Calculated properties

compound	space group	method	result
orthorhombic AgBiMn$_{2}$O$_{6}$	Cmmm, orthorhombic	PBE+U	unit cell volume 228.4 Å³; number of atoms in the cell 20
rhombohedral Ba$_{3}$GeSe	R3c, rhombohedral	r2SCAN+rVV10	cell volume V (hexagonal axes, 30 atoms) 1314 Å³
monoclinic TlBeInF$_{4}$	P2$_{1}$/m, monoclinic	DFT-r2SCAN	cell volume V (14 atoms) 233.2 Å³
α-Al	-	LAK	volume of the conventional unit cell 63.28 Å³; number of atoms in the cell 4
Ca2O5I	C2	SevenNet-0 (machine-learned potential)	volume of the conventional unit cell 263.7 Å³; number of atoms in the cell 16
Nb3VPt8	Immm	DFT-PBEsol	cell volume V 374.6 Å³; number of formula units Z 2
orthorhombic ordered In$_{0.5}$Ga$_{0.5}$P	Fdd2, orthorhombic	DFT-PBE	conventional cell volume (32 atoms) 766.2 Å³; volume per atom 23.94 Å³
orthorhombic Ba$_{2}$Sr$_{2}$AsBiO	Imm2, orthorhombic	DFT-PBEsol	volume of the conventional unit cell (Z = 2) 444.3 Å³
orthorhombic ScGaAl$_{3}$	Cmmm, orthorhombic	DFT-PBEsol	conventional cell volume 334.2 Å³; number of formula units Z 4
triclinic C$_{14}$H$_{12}$F$_{3}$NO$_{4}$	P-1, triclinic	r2SCAN+rVV10	cell volume 656.9 Å³; number of formula units Z 2
hexagonal Mg$_{3}$S$_{2}$Se	P6$_{3}$mc, hexagonal	DFT-r2SCAN	unit cell volume (12 atoms) 284.8 Å³
cubic MgHfIr$_{2}$	Fm-3m, cubic	AM05+SOC	unit cell volume (Z = 4) 251.0 Å³